{"compound": "orthorhombic BaAuIn₂", "space_group": "Cmcm", "method": "DFT (r2SCAN)", "energy above hull [meV/atom]": 28, "cohesive energy [eV/atom]": 3.20, "states at Fermi level [per eV per atom]": 0.46, "unenhanced Sommerfeld coefficient [mJ/(mol K²)]": 4.36, "density [g/cm³]": 8.15, "formation energy with spin-orbit coupling [eV/atom]": -0.644}
{"compound": "rhombohedral La₃ScNi₈", "space_group": "R3m", "method": "DFT (r2SCAN)", "energy above hull [meV/atom]": 41, "cohesive energy [eV/atom]": 4.71, "states at Fermi level [per eV per atom]": 0.51, "unenhanced Sommerfeld coefficient [mJ/(mol K²)]": 14.3, "density [g/cm³]": 8.28}
{"compound": "orthorhombic Zr₄V₃Mn₅", "space_group": "Amm2", "method": "DFT (r2SCAN)", "energy above hull [meV/atom]": 19, "cohesive energy [eV/atom]": 4.55, "states at Fermi level [per eV per atom]": 0.69, "unenhanced Sommerfeld coefficient [mJ/(mol K²)]": 19.6, "density [g/cm³]": 6.65}
{"compound": "orthorhombic La₂RhAu₃", "space_group": "Pmm2", "method": "DFT (r2SCAN)", "energy above hull [meV/atom]": 56, "cohesive energy [eV/atom]": 4.72, "states at Fermi level [per eV per atom]": 0.54, "unenhanced Sommerfeld coefficient [mJ/(mol K²)]": 7.68, "density [g/cm³]": 11.1, "formation energy with spin-orbit coupling [eV/atom]": -0.798}
{"compound": "tetragonal RhPt", "space_group": "P4/mmm", "method": "DFT (r2SCAN)", "energy above hull [meV/atom]": 10, "cohesive energy [eV/atom]": 5.58, "states at Fermi level [per eV per atom]": 1.69, "unenhanced Sommerfeld coefficient [mJ/(mol K²)]": 7.96, "density [g/cm³]": 17.07, "formation energy with spin-orbit coupling [eV/atom]": -0.033}
{"compound": "rhombohedral Sc₃MgIr₄", "space_group": "R3̄m", "method": "DFT (r2SCAN)", "energy above hull [meV/atom]": 0.0, "cohesive energy [eV/atom]": 6.25, "states at Fermi level [per eV per atom]": 0.36, "unenhanced Sommerfeld coefficient [mJ/(mol K²)]": 6.80, "density [g/cm³]": 11.97, "formation energy with spin-orbit coupling [eV/atom]": -0.939}
{"compound": "rhombohedral La₆RuRhIn₂", "space_group": "R3̄", "method": "DFT (r2SCAN)", "energy above hull [meV/atom]": 58, "cohesive energy [eV/atom]": 4.53, "states at Fermi level [per eV per atom]": 0.53, "unenhanced Sommerfeld coefficient [mJ/(mol K²)]": 12.5, "density [g/cm³]": 6.45}
{"compound": "BaMg3Al2", "space_group": "C2/m", "method": "DFT (r2SCAN)", "energy above hull [meV/atom]": 35, "cohesive energy [eV/atom]": 2.52, "states at Fermi level [per eV per atom]": 0.47, "unenhanced Sommerfeld coefficient [mJ/(mol K²)]": 6.60, "density [g/cm³]": 2.70}
{"compound": "La4CoZn3", "space_group": "P4/mmm", "method": "DFT (r2SCAN)", "energy above hull [meV/atom]": 34, "cohesive energy [eV/atom]": 3.34, "states at Fermi level [per eV per atom]": 0.80, "unenhanced Sommerfeld coefficient [mJ/(mol K²)]": 15.04, "density [g/cm³]": 6.56}
{"compound": "orthorhombic Ca₃Al₂Si₂", "space_group": "Immm", "method": "DFT (r2SCAN)", "energy above hull [meV/atom]": 6, "cohesive energy [eV/atom]": 3.75, "states at Fermi level [per eV per atom]": 0.24, "unenhanced Sommerfeld coefficient [mJ/(mol K²)]": 4.06, "density [g/cm³]": 2.23}
{"compound": "cubic TaFe₄Zn", "space_group": "F4̄3m", "method": "DFT (r2SCAN)", "energy above hull [meV/atom]": 66, "cohesive energy [eV/atom]": 4.68, "states at Fermi level [per eV per atom]": 0.45, "unenhanced Sommerfeld coefficient [mJ/(mol K²)]": 6.36, "density [g/cm³]": 10.22, "formation energy with spin-orbit coupling [eV/atom]": 0.004}
{"compound": "orthorhombic Hf₅Fe₆Al", "space_group": "Immm", "method": "DFT (r2SCAN)", "energy above hull [meV/atom]": 143, "cohesive energy [eV/atom]": 5.42, "states at Fermi level [per eV per atom]": 0.23, "unenhanced Sommerfeld coefficient [mJ/(mol K²)]": 6.5, "density [g/cm³]": 11.9, "formation energy with spin-orbit coupling [eV/atom]": -0.149}